| crystal | case | functional | remark | result |
|---|---|---|---|---|
| O-Zr glass (33.3 at.% Zr, balance O) | Gd substituting for Zr (Gd$_{Zr}$), site-averaged, E$_{F}$ at the VBM, relative to hcp Gd and ω-Zr | r2SCAN | the same calculation in HSE06 failed its lab check; a learned potential made the glass | ΔH$_{f}$ of the defect, charge state 0 2.83 eV; ΔH$_{f}$ of the defect, charge state -1 3.16 eV |
| O-Hf-Si glass (16.7 at.% Hf and 16.7 at.% Si, balance O) | Ga substituting for Si (Ga$_{Si}$), average over substitution sites, Fermi energy at E$_{v}$, relative to alpha-gallium and elemental silicon | r2SCAN | the same calculation in HSE06 failed its lab check; a learned potential made the glass | ΔH$_{f}$ of the defect, charge state 0 5.20 eV; ΔH$_{f}$ of the defect, charge state -1 5.56 eV; ΔH$_{f}$ of the defect, charge state -2 10.09 eV; ΔH$_{f}$ of the defect, charge state -3 13.74 eV |
| O-La-Hf glass (18.2 at.% La and 18.2 at.% Hf, balance O) | W substituting for Hf (W$_{Hf}$), site-averaged, E$_{F}$ at the VBM, referenced to bcc W and hcp Hf | r2SCAN | the same calculation in HSE06 failed its lab check; a learned potential made the glass | ΔH$_{f}$ of the defect, charge state +2 0.58 eV; ΔH$_{f}$ of the defect, charge state +1 3.03 eV; ΔH$_{f}$ of the defect, charge state 0 5.99 eV; ΔH$_{f}$ of the defect, charge state -1 9.44 eV |